Calculated properties

Zn3SiAs2Se2 (P-4m2) (temperature: 300) was studied in r2SCAN+rVV10, where its c-axis κ_lat at 300 K from first-principles Boltzmann transport (r²SCAN) equals 12.45 W/m·K.
Within r2SCAN+rVV10, Tl2BaTe2 (R-3m) (temperature: 300) is found to have a c-axis κ_lat at 300 K from first-principles Boltzmann transport (r²SCAN) of 1.02 W/m·K.
Ru2ZnIn4Sn (P42/m) (temperature: 300) was studied in r2SCAN, where its c-axis κ_lat at 300 K from first-principles Boltzmann transport (r²SCAN) equals 3.12 W/m·K.
Within r2SCAN+rVV10, ThPo2 (P-3m1) (temperature: 300) is found to have a c-axis κ_lat at 300 K from first-principles Boltzmann transport (r²SCAN) of 1.06 W/m·K.
PbSb2O6-type CaSb2O6 (P-31m) (temperature: 300) was studied in r2SCAN, where its c-axis κ_lat at 300 K from first-principles Boltzmann transport (r²SCAN) equals 6.11 W/m·K.
Be2PN3 (Cmc21) (temperature: 300) was studied in r2SCAN, where its c-axis κ_lat at 300 K from first-principles Boltzmann transport (r²SCAN) equals 136.38 W/m·K.
TlNdTe2 (R-3m) (temperature: 300) was studied in r2SCAN+rVV10, where its c-axis κ_lat at 300 K from first-principles Boltzmann transport (r²SCAN) equals 1.15 W/m·K.
Ag3TaTe4 (P-43m) (temperature: 300) was studied in r2SCAN+rVV10, where its c-axis κ_lat at 300 K from first-principles Boltzmann transport (r²SCAN) equals 2.20 W/m·K.
Within r2SCAN, Zn2SiS4 (I-4) (temperature: 300) is found to have a c-axis κ_lat at 300 K from first-principles Boltzmann transport (r²SCAN) of 10.59 W/m·K.
KBeH3 (P63/mmc) (temperature: 300) was studied in r2SCAN, where its c-axis κ_lat at 300 K from first-principles Boltzmann transport (r²SCAN) equals 16.16 W/m·K.